HgSiSe3 (C2221); an optimally tuned hybrid (PBE-based, with a spin-orbit correction); calculated optimally tuned hybrid-functional separation between the lowest direct gap and the fundamental gap: 0.00 eV
Li3Fe2O5 (No. 12); r²SCAN+U; formation enthalpy: -1.89 eV atom⁻¹
Mg2SbI (No. 164); r²SCAN+rVV10; splitting between the top two valence bands at the VBM: 0.00 eV; limited electron DOS mass: 1.19 m0
Ba2Mg2SeS3 (Cm); r²SCAN+rVV10; magnetization M: 0.00 μB per atom
Bi2(OH)3F3 (No. 174); r2SCAN; mass density: 6.84 g/cm3; energy relative to the most stable decomposition products: 42 meV per atom; E_coh: 3.73 eV atom⁻¹
Mo2N (P42/mnm), on the lattice of Ti2N; r2SCAN; mean nearest-neighbor separation: 1.998 angstrom; average distance from the Mo site to its 3 nearest neighbors: 2.082 angstrom
Rb2Au2Hg (Ibam); PBE; mean atomic volume: 40.3 Å³/atom
ZrTiSi (R3m); PBE; formation enthalpy: -0.28 eV atom⁻¹
PtAl2I8 (No. 12); HSE06; calculated E_g: 2.56 eV
BeThN2 (No. 36); r²SCAN+rVV10; magnetization M: 0.00 μB per atom
SrIrP (No. 109); r2SCAN; formation enthalpy: -0.96 eV atom⁻¹
UAs (No. 166); r2SCAN (remark: the magnetic order is undecided); largest local moment: 2.45 μB; saturation magnetization: 0.64 T; absolute value of the spin polarization at E_F: 60 %; energy of the lowest non-ferromagnetic order relative to the ferromagnetic state: 0.0 meV per magnetic atom [expt.: UAs (Fm-3m): ordered moment 1.89 μB (for U)]